First-principles data

r²SCAN+rVV10 predicts that the (101) surface of Ba10Bi4O3 (space group I4/mmm) (ending in half a plane of BaO over Ba, BaO and Ba and, on the other side, ending in half a plane of BaO over Ba and Bi) has a mean surface energy of 0.54 J/m² and a mean tensile surface stress averaged over directions of 0.8 N/m. r²SCAN+rVV10 gives ZrSn2Cl8 (space group C2/m) an electron mass within layers of 1.7 m_e, an electron density of states mass of 2.5 m_e, an effective density of conduction states at 300 K of 1e+20 per cm³, a distance to the next conduction band of 0.43 eV, a hole mass of 1.3 m_e and a hole mass within layers of 1.4 m_e. r2SCAN gives NaMgAuSnO₄ (space group No. 14) a density of 7.18 g/cm³, an energy above competing phases of 26 meV/atom and a cohesive energy of 4.43 eV/atom. HSE06 predicts that BiFePaO5 (space group C2/c) has a sizes of the largest moments within atomic spheres (Fe) of 3.27 μB. r2SCAN predicts that Y₄Au₃Ge (space group No. 25) has an electrons per atom (filled shells, Y 4d) of 2.0, a band centre from the Fermi level (filled shells, Y 4d) of -2.33 eV, an electrons per atom (filled shells, Au 5d) of 9.5, a band centre from the Fermi level (filled shells, Au 5d) of -5.18 eV, an electrons per atom (filled shells, Ge 4s) of 1.4 and a band centre from the Fermi level (filled shells, Ge 4s) of -8.46 eV. r2SCAN gives Ti₆RuRh₅ (space group No. 71) a resistivity times mean free path along worst axis of 14.6 ×10⁻¹⁶ Ω m². HSE06 gives RaIn₂F₈ (space group No. 12) a calculated least direct gap of 5.87 eV, a calculated band gap with spin-orbit coupling of 5.86 eV and a calculated least direct gap with spin-orbit coupling of 5.86 eV. r²SCAN+rVV10 predicts that K₂MgU₂Te₆ (space group No. 12) has a magnetisation of 0.11 T and a spin polarisation at Fermi level of 100 %. TPSS gives KAsZr₂O₆ (space group No. 38) (pressure: 6 GPa) a mean electron effective mass of 0.99 m_e. r²SCAN shifted to the HSE06 gap gives CaMgTi₂O₆ (space group No. 146) a refractive index at long wavelengths of 2.05, an electronic permittivity of 4.21, a refractive index at 589 nm of 2.10, a birefringence at long wavelengths of 0.147, a birefringence at 589 nm of 0.163 and a Abbe number of 30. r²SCAN + SOC gives BaAg₂GeSe₄ (space group No. 23) a valence spin splitting of 1 meV, a valence spin splitting coefficient α of 0.06 eV Å, a conduction spin splitting of 1 meV and a conduction spin splitting coefficient α of 0.06 eV Å. r2SCAN predicts that AlF3 (space group Cmcm) has a lattice thermal conductivity along a at 300 K by the Boltzmann equation in r2SCAN of 10.37 W/(m K), a lattice thermal conductivity along b at 300 K by the Boltzmann equation in r2SCAN of 8.87 W/(m K), a lattice thermal conductivity along c at 300 K by the Boltzmann equation in r2SCAN of 13.92 W/(m K), a free path beyond which half of the heat is carried at 300 K by the Boltzmann equation in r2SCAN of 9.8 nm, a mean lattice thermal conductivity with one isotope of each element at 300 K by the Boltzmann equation in r2SCAN of 11.05 W/(m K) and a share of the heat-carrying phonons' scattering that is by four-phonon collisions at 300 K by the Boltzmann equation in r2SCAN of 6.6 %. Measurements on AlF3 (phase not stated) find a thermal conductivity of 0.31 W/(m K) (cross-plane, 0.194-0.544 um film on sapphire). HSE12s predicts that Ra₂TlTaO₆ (space group No. 225) (remark: doubtful) has a hole mass (harmonic mean over directions) of 0.681 m_e. PBEsol predicts that BaRhSb2 (space group Cmcm) has a formation energy of -0.80 eV/atom. r2SCAN gives Mg₄Ag₂Zn₂Ga (space group No. 2) an interband ε2 (0.5 eV) of 104, an interband ε2 (0.75 eV) of 87, an interband ε2 (1 eV) of 58, an interband ε2 (1.25 eV) of 51, an interband ε2 (1.5 eV) of 45 and an interband ε2 (2 eV) of 25. r2SCAN predicts that a self-trapped hole polaron in Pb₃GeO₅ (space group No. 4) has a trapping energy of 0.31 eV, a level above valence band of 1.08 eV, a distortion energy of 0.77 eV and a hopping barrier of 0.10 eV. r²SCAN with HSE06 band edges predicts that Ba on K's site in KCu4AsS4 (space group P21) (remark: further charges may be stable) has a zero phonon line (hole capture at charge -1) of 1.64 eV, a relaxation energy (hole capture at charge -1) of 0.31 eV, a mean phonon energy (hole capture at charge -1) of 16 meV, a lower bound on the Huang Rhys factor (hole capture at charge -1) of 19.5, a classical barrier to nonradiative capture (hole capture at charge -1) of 1.42 eV and an emission peak if radiative (hole capture at charge -1) of 1.33 eV. r²SCAN+rVV10 with HSE06 band edges predicts that P2/c ZnWO4(010) on P42/mnm SnO2(100), fit 2 has a valence offset (film less substrate) of -0.0681 eV and a conduction offset (film less substrate) of 1.43 eV. PBEsol+U gives melilite-type Eu₂MgSi₂O₇ a highest polar longitudinal frequency of 1044 cm-1. PBEsol+DMFT gives CdCu2ZnO4 (space group Pmmm) a largest lasting moment of a d shell in the paramagnet of 0.841 μB and a largest instantaneous moment of a d shell of 0.939 μB. HSE06 gives CaBiS₂I (space group No. 12) a calculated least direct gap of 2.38 eV, a density of 4.96 g/cm³ and an energy above competing phases of 14 meV/atom. r2SCAN gives Ca₄Al₆O₁₂S (space group No. 217) a powder d of 0.47 pm/V, a largest d with pump and harmonic polarised alike of 0.65 pm/V, a refractive index of 1.636 and a Miller ratio of 0.101 pm/V. PBEsol predicts that Ga₃Al₂P₄Sb (space group No. 160) (remark: doubtful: the gap is so narrow that the bands may be crossed or inverted) has a calculated smallest direct gap of 0.029 eV. Stillinger-Weber (force field) gives HgZn₃S₃Te (space group No. 160) ([11̄00] axis strained uniaxially by -0.8%) a lowest optical phonon at the zone centre (negative if imaginary) of 40.37 cm⁻¹. HSE06 predicts that SiC (space group No. 8) has a density of states within about 0.2 eV of the Fermi level of 0.122 states/eV per atom. r²SCAN+rVV10 gives Zn8Te7S (space group F-43m) a density of 5.57 g/cm³, an energy above competing phases of 30 meV/atom and a cohesive energy of 2.67 eV/atom. r2SCAN predicts that ZnO (space group No. 186) has a hole mass (in the ab plane) of 1.8 m_e and a hole mass (along c) of 2.5 m_e. Measurements on ZnO (wurtzite, P63mc) find a hole mass of 0.59 m_e (in the basal plane, B valence band) and a hole mass of 0.59 m_e (along c, 300 K). r²SCAN+U+rVV10 predicts that C₇H₉CoNO₇ (space group No. 2) has a formation energy of -0.73 eV/atom. r2SCAN gives a neutral native Sc interstitial in Ca₂ScPt₇P₃ (space group No. 119) (26-site supercell) a largest shift of a host atom of 0.226 Å. r2SCAN gives a neutral In interstitial in La6In2C (space group Fm-3m) (36-atom cell) a density of states within about 0.4 eV of the Fermi level of 0.895 states/eV per atom. r²SCAN+rVV10 shifted to the HSE06 gap predicts that Hg3AsSe4Br (space group P63mc) has a refractive index at 589 nm (across c) of 3.55 and a refractive index at 589 nm (along c) of 2.92. r2SCAN predicts that beta-BBO (BaB₂O₄) has a powder d of 1.70 pm/V, a largest d with pump and harmonic polarised alike of 2.46 pm/V and a Miller ratio of 0.351 pm/V.